First-principles data

BeCu2SnTe4 (space group I-42m) | GGA-PBEsol | density of states N(E) averaged over approximately EF ± 0.2 eV: 0.156 states/eV per atom
Ta₂Zr₃Hf₃N₂ (space group #69) | GGA-PBEsol | density of states N(E) averaged over approximately EF ± 0.2 eV: 0.585 states/eV per atom | Voigt–Reuss–Hill shear modulus: 95.57 GPa | aggregate Young's modulus Y (VRH): 242.3 GPa | polycrystalline Poisson's ratio ν (Hill average): 0.268 | vL (polycrystal): 5.125 km s⁻¹ | transverse sound velocity vt of the polycrystalline aggregate: 2.887 km s⁻¹
TiNi6Ga (space group P4/mmm), +1.8% shear strain between [100] and [001] | r2SCAN+SOC | density of states N(E) averaged over approximately EF ± 0.2 eV: 0.765 states/eV per atom
Sn₄In₂PdSr₂ (space group #139), (101) slab, 22.7 Å thick film | r²SCAN | density of states N(E) averaged over approximately EF ± 0.2 eV: 0.396 states/eV per atom
AgTlGeH6 (space group P312) | BLYP | density of states N(E) averaged over approximately EF ± 0.2 eV: 0.085 states/eV per atom
Zn₂SbTe (space group #187) | r2SCAN+SOC | density of states N(E) averaged over approximately EF ± 0.2 eV: 0.345 states/eV per atom
MnMo₅Nb₆ (space group #71), (001) slab, 13.4 Å thick film | WC | density of states N(E) averaged over approximately EF ± 0.2 eV: 0.836 states/eV per atom
body-centered tetragonal indium metal | HSE | density of states N(E) averaged over approximately EF ± 0.2 eV: 0.409 states/eV per atom | ⟨vF⟩: 16.53 10⁵ m/s